Compound & Space group & Case & Functional & Remark & Result & measured \\
\hline
Ni2ZrAl & Fm-3m & (110) surface, ending in Ni2ZrAl over Ni2ZrAl & r2SCAN meta-GGA & - & tensile surface stress τ averaged over in-plane directions 3.7 N/m & - \\
CdBr2 & R-3m & at 300 K & r²SCAN+rVV10 & - & median speed of heat-carrying phonons along the highest-κ direction 1.3 km s⁻¹; median lifetime of phonons carrying heat along the best-conducting direction 6.1 ps & - \\
La$_6$MoO$_{12}$ & R$\bar{3}$, rhombohedral & lanthanum vacancy & HSE06 hybrid DFT & - & (+2/+3) charge transition level above the VBM 0.90 eV; (+2/+3) charge transition level below the CBM 2.83 eV; (−3/0) charge transition level above the VBM 1.62 eV; (−3/0) charge transition level below the CBM 2.11 eV & - \\
Ga$_3$AlSb$_4$ & Amm2, orthorhombic & - & MACE-MPA-0 (machine-learned potential) & - & formation enthalpy -0.17 eV per atom & - \\
CaLa2Pt9 & R-3m & - & r2SCAN meta-GGA & - & bulk modulus B 166 GPa & - \\
cerium hexaboride (CeB$_6$) & Pm$\bar{3}$m, cubic & - & revTPSS & - & formation enthalpy -0.53 eV per atom & formation enthalpy = -81 kcal/mol (298 K) \\
ThCs$_{2}$Br$_{5}$Cl & I4mm & - & r²SCAN+rVV10 shifted to the HSE06 gap & - & absorption threshold for vertical transitions at α = 1 μm⁻¹ 5.47 eV; theoretical absorption onset energy minus bandgap 0.23 eV; absorption threshold for vertical transitions at α = 10 μm⁻¹ 5.56 eV; direct absorption coefficient at 589 nm 0.00 per μm; ideal solar conversion efficiency of a 0.5 micron thick PV cell without phonon-assisted absorption 0.0 % & - \\
Sr5Sb3 & P63/mcm & 121Sb Mössbauer spectrum & r²SCAN+rVV10 & - & Sb isomer shift relative to InSb 1.33 mm/s; quadrupolar coupling constant at the Sb nucleus -2.16 mm/s; main component V$_{zz}$ of the EFG tensor at Sb 4.93 ×10²¹ V/m²; asymmetry parameter η of the Sb EFG tensor 0.92 & - \\
KTa$_2$Te$_4$ & C2/m, monoclinic & - & r²SCAN+rVV10 & - & unscreened plasma frequency along a 1.07 eV; ω$_p$ (E ∥ b) 2.39 eV; c-axis plasma energy ħω_p 1.22 eV; largest principal plasma frequency 2.39 eV & - \\
Fr$_2$KNiF$_6$ & I4/mmm, tetragonal & - & r²SCAN+U & - & electron band mass 6.70 mₑ & - \\
Na$_3$SbO$_3$ & I$\bar{4}$3m, cubic & antimony vacancy & r²SCAN with HSE06 band edges & further charges may be stable & (0/+1) charge transition level above the VBM 1.35 eV; (0/+1) charge transition level below the CBM 2.73 eV; (−1/0) charge transition level above the VBM 1.62 eV; (−1/0) charge transition level below the CBM 2.47 eV; (−2/−1) charge transition level above the VBM 2.55 eV; (−2/−1) charge transition level below the CBM 1.54 eV & - \\
ScP$_2$O$_7$ & P2$_1$, monoclinic & - & r2SCAN meta-GGA & - & G 25.7 GPa; Young's modulus (Y) 66.9 GPa; Poisson's ratio 0.30; ρ$_{calc}$ 2.44 g/cc; hydrostatic bulk modulus 48.7 GPa; elastic anisotropy (universal index) 2.5 & - \\
Fe$_2$VO$_5$ & C2/c, monoclinic & transition: Néel & HSE06 fit to orders & - & molecular-field Néel point (HSE06 fit to ordered spin states) 445 K; θ$_{CW}$ (HSE06, fit to magnetic configurations) -103 K; spin-wave bandwidth (HSE06, total-energy mapping) 68 meV; spin-wave speed c from a spin model fitted to HSE06 energies of magnetic orderings 14.1 km s⁻¹ & - \\
KN$_3$(100) [I4/mcm]/SnS(100) [Pnma] interface & - & - & r²SCAN+rVV10 & - & work of separation (WoS) 0.24 J/m²; shortest interatomic distance across the interface 2.97 Å; interface dipole -0.22 eV & - \\
CdZnSb$_2$ & P2$_1$/c, monoclinic & temperature: 600, bands: hse06, carriers: electrons, doping: 19 & r²SCAN's bands fitted to HSE06's (with spin-orbit coupling) & - & E$_g$ of the adopted band structure in HSE06 with spin-orbit interaction 0.47 eV & - \\
C$_{10}$H$_{10}$N$_2$O$_8$S$_2$Zn & P$\bar{1}$, triclinic & - & r²SCAN+rVV10 & - & ∂E$_g$/∂p 62.4 meV/GPa; theoretical slope of E$_g$ versus the natural logarithm of volume -1.19 eV; theoretical hydrostatic deformation potential of the lowest direct gap (dE/d ln V) -1.10 eV; hydrostatic bulk modulus 19.1 GPa & - \\